DFT results

We ran DFT-r2SCAN on Sc2Ni3 in Cmce and found that its energy above the convex hull is 51 meV/atom, its energy of cohesion is 4.83 eV per atom, its DOS at EF is 0.62 per eV per atom, its γ_bare is 7.30 mJ/(mol K²) and its mass density is 5.91 g/cc.

When Ca(BF4)3 in P6_3/m, hexagonal is calculated with DFT-r2SCAN, the energy above the convex hull is 59 meV/atom, the energy of cohesion is 5.02 eV per atom, the DOS at EF is 0.70 per eV per atom, the γ_bare is 26.4 mJ/(mol K²) and the mass density is 2.49 g/cc.